Calculated properties

* MnO$_6$Pb$_2$Ti (No. 123): RPBE unit cell volume (10 atoms) 124.4 Å³
* Si$_5$Sn$_3$ (No. 121): GFN1-xTB (tight binding) unit cell volume 408.7 Å³, number of formula units Z 2
* Nb$_7$W (No. 139): PBEsol unit cell volume (Z = 2) 275.5 Å³
* N$_3$TaZr$_2$ (No. 71): HISS unit cell volume 135.4 Å³, number of atoms in the cell 12